DFT results

When Al1 Ba1 Pd1 (P6_3/mmc, no. 194) is calculated with r²SCAN, the conventional cell volume (6 atoms) is 168.8 Å³ and the volume per atom is 28.13 Å³.
When Tl3Ga5O12 (Cm) is calculated with r2SCAN+rVV10, the conventional cell volume (40 atoms) is 504.4 Å³.
When Ag1 Cu2 Zr1 (Fm-3m, no. 225) is calculated with PBEsol, the conventional cell volume is 244.1 Å³, the number of formula units Z is 4 and the volume per atom is 15.25 Å³.
When P2O5 (P63/mmc) is calculated with r2SCAN+D3(BJ), the conventional cell volume is 198.8 Å³ and the number of formula units Z is 2.
When 2H graphite (carbon) is calculated with rVV10, the conventional cell volume (4 atoms) is 35.74 Å³ and the volume per atom is 8.935 Å³.
We ran r2SCAN+rVV10 on TlNb3O8 (C2/m) and found that its conventional cell volume (Z = 4) is 733.0 Å³.
We ran PBEsol on Ir4 Pd5 (I4/mmm, no. 139) and found that its conventional cell volume (Z = 2) is 262.1 Å³.
When Al1 Ta1 (P4/mmm, no. 123) is calculated with LDA, the conventional cell volume is 31.98 Å³, the number of atoms in the cell is 2 and the volume per atom is 15.99 Å³.